Calculated properties

layered LiFeO2 [R-3m, #166]; r2SCAN+U; EFG tensor eigenvalue Vzz for Li: 0.048 ×10²¹ V/m²; EFG asymmetry (Li): 0.00; Li quadrupolar coupling magnitude: 0.046 MHz; highest pure quadrupole resonance frequency of lithium: 0.023 MHz; EFG tensor eigenvalue Vzz for Fe: 1.30 ×10²¹ V/m²; EFG asymmetry (Fe): 0.00
tetragonal Zr4CoPd [P4/mcc, #124]; DFT-r2SCAN; elastic modulus c11: 171 GPa; elastic modulus c12: 138 GPa; elastic modulus c13: 83.3 GPa; elastic modulus c33: 182 GPa; elastic modulus c44: 21.0 GPa; elastic modulus c66: 8.1 GPa
rhombohedral C4Cl3CoO4Pb [R3, #146]; HSE06+BSE; E_opt (first bright exciton): 2.422 eV
rhombohedral Hf7Rh6 [R-3m, #166]; DFT-PBEsol; formation energy: -0.72 eV atom⁻¹
P4/nmm CuMnAs(100) on P-3m1 Ge2Sb2Te5(0001); r2SCAN+rVV10 with HSE06 band edges (remark: this method failed a lab check: a barrier's change between two metals on one substrate); Schottky barrier to the conduction band: 0.52 eV; Schottky barrier to the valence band: -0.19 eV
monoclinic MgCdS2 [Cm, #8]; revTPSS; calculated energy band gap: 2.22 eV
Pd2Cu2Zn3 [C2/m]; DFT-r2SCAN (remark: metallic, and in good metals electrons carry most of the heat); ratio of bulk modulus to shear modulus: 4.07; longitudinal wave velocity: 4.54 km/s; S-wave velocity VS: 1.95 km/s; Debye velocity: 2.21 km/s; θD: 278 K; glass limit of κ_lat: 0.84 W/m·K
tetragonal La5AgS8 [I-4, #82], neutral Ag_La defect (site 2 of 2), 28-atom cell, from the pure elements; optB88-vdW (remark: doubtful: it includes the strain energy of another functional's geometry); E_f: 7.12 eV
double perovskite Ca3TeO6; DFT-r2SCAN; ρ: 4.40 g/cm3; energy above the lowest-energy combination of other phases: -72 meV atom⁻¹; atomization energy per atom: 5.17 eV atom⁻¹
monoclinic CeY2PuP4 [P2/m, #10]; DFT-r2SCAN; formation energy: -1.75 eV atom⁻¹
Ni2Zn3Ge [Fd-3m]; DFT-r2SCAN; mean αL (100 K): 11.2 ×10⁻⁶ K⁻¹; mean αL (200 K): 15.0 ×10⁻⁶ K⁻¹; mean αL (300 K): 16.0 ×10⁻⁶ K⁻¹; mean αL (400 K): 16.4 ×10⁻⁶ K⁻¹; mean αL (500 K): 16.6 ×10⁻⁶ K⁻¹; mean αL (700 K): 16.8 ×10⁻⁶ K⁻¹
tetragonal Sc2ZrZn5 [I4/mmm, #139]; DFT-r2SCAN; EFG tensor eigenvalue Vzz for Sc: -0.03 ×10²¹ V/m²; EFG tensor eigenvalue Vzz for Zr: -3.81 ×10²¹ V/m²; EFG asymmetry (Zr): 0.00; Zr quadrupolar coupling magnitude: 16.2 MHz; highest pure quadrupole resonance frequency of zirconium: 4.86 MHz
Zr6AgAu [I4/mmm]; DFT-r2SCAN; zirconium 4d occupation number per atom: 3.1; EF-referenced center of mass of the occupied Zr 4d partial DOS: -1.45 eV; silver 4d occupation number per atom: 9.7; EF-referenced center of mass of the occupied Ag 4d partial DOS: -5.46 eV; gold 5d occupation number per atom: 9.6; EF-referenced center of mass of the occupied Au 5d partial DOS: -5.20 eV
tetragonal HfIr2Ga [I4/mmm, #139], -1.6% biaxial strain in the (001) plane; PET-OMat-S (machine-learned potential); total energy per atom referenced to zero strain: 7.079 meV atom⁻¹; mean biaxial stress (tension positive): -4.553 GPa
rhombohedral CsOsF6 [R-3, #148], +1.5% uniaxial strain along [1-100]; PET-OMat-S (machine-learned potential); total energy per atom referenced to zero strain: 0.844 meV atom⁻¹; uniaxial stress (tension positive): 0.413 GPa
monoclinic LiYO2; r2SCAN0; formation energy: -3.20 eV atom⁻¹
triclinic KNa2P3O9 [P-1, #2]; DFT-r2SCAN; mean onsite force constant of the potassium atoms: 39 N/m; mean onsite force constant of the sodium atoms: 45 N/m; mean onsite force constant of the phosphorus atoms: 1034 N/m; mean onsite force constant of the oxygen atoms: 376 N/m
CaLaFeSbO6 [P1], (1-11) surface, ending in half a plane of O over O, from the bulk band edges; r2SCAN+U; E_vac − E_VBM: 4.32 eV
θ-Al2O3 [C2/m, #12], N_O–V_O center; DFT-HSE06; complex binding energy (energy released on pairing) for p-type limit, EF = Ev: -1.89 eV; complex binding energy (energy released on pairing) for EF = Ev + Eg/2: 1.56 eV; complex binding energy (energy released on pairing) for n-type limit, EF = Ec: 0.18 eV; complex binding energy (energy released on pairing) for neutral defects: 1.41 eV
BaTiF6(01-12) covered by As2Se3(010); r2SCAN+rVV10 with HSE06 band edges; VBM of As2Se3 relative to BaTiF6: 4.60 eV; CBM of As2Se3 relative to BaTiF6: -0.0704 eV
Ca2NiIrO6 [C2/m]; r2SCAN+U shifted to the HSE06 gap; calculated excess of the optical onset over the energy gap: 0.22 eV; absorption threshold for vertical transitions at α = 10 μm⁻¹: 2.17 eV; direct absorption coefficient at 589 nm: 5.7 per μm; maximum theoretical PV efficiency for a 0.5-micrometer-thick absorber (direct absorption only): 21.3 %
rhombohedral V2In2N [R-3m, #166]; PET-MAD-S 1.6 (machine-learned potential); formation energy: -0.59 eV atom⁻¹
TlFeHfS3 [Cmcm]; DFT-r2SCAN; 6s-projected local density of states at the Fermi level per eV per thallium atom: 0.004; 6p-projected local density of states at the Fermi level per eV per thallium atom: 0.038; 3d-projected local density of states at the Fermi level per eV per iron atom: 0.92; 5d-projected local density of states at the Fermi level per eV per hafnium atom: 0.13; 3p-projected local density of states at the Fermi level per eV per sulfur atom: 0.039
rhombohedral Mg4ZnSe5 [R3m, #160], Al_Mg defect, site 3a at 0 0 0.4, in the growth that favours it most; r2SCAN+rVV10 with HSE06 band edges; ΔHf (EF = E_VBM + Eg/2): -0.49 eV
monoclinic Y2Si3O3N4 [P21, #4]; DFT-r2SCAN; cell volume per atom: 11.8 Å³ per atom
tetragonal Cs2LiLuI6 [P4/mmm, #123], P4/mmm order with 33% unlike pairs; DFT-HSE06; ρ: 4.442 g/cm3; nearest-neighbor distance averaged over all atoms: 3.147 Å
AgInTeSe [Cc]; r2SCAN and r2SCAN+rVV10; electronic dielectric constant: 9.18; ionic dielectric constant: 2.75; refractive index n: 3.03; Δn: 0.067; normal-incidence reflectance below the band gap: 0.254; high-frequency polarizability α∞: 21.2 Å³ per formula unit
(1 0 0) tetragonal CrSnO4 surface [I-4m2, #119], 3.8 Å film; r2SCAN+rVV10 (remark: doubtful: it includes the strain energy of another functional's geometry); γ_surf: 0.96 J/m²
alpha-quartz SiO2 [P3221], C on O's site next to interstitial Li; PBE0 (remark: C_O–Li_i(+1) is lower with its parts further apart); complex binding energy (energy released on pairing) for C_O⁰ + Li_i⁺ -> (C_O–Li_i)⁺: -0.20 eV
TeAt2 [P1]; r2SCAN+rVV10; ΔE_hull: 69 meV atom⁻¹; ρ: 5.58 g/cm3; spin-orbit-corrected formation energy per atom: 0.056 eV atom⁻¹
trigonal TiSn3S8 [P3m1, #156], -1% uniaxial strain along [1-100]; r2SCAN+D3(BJ); total energy per atom referenced to zero strain: 0.978 meV atom⁻¹; uniaxial stress (tension positive): -1.325 GPa
trigonal Cs3CaNp2O9 [P3m1, #156]; r2SCAN+U; calculated minimum vertical gap between the valence and conduction bands: 1.42 eV; calculated band gap including spin-orbit coupling: 0.93 eV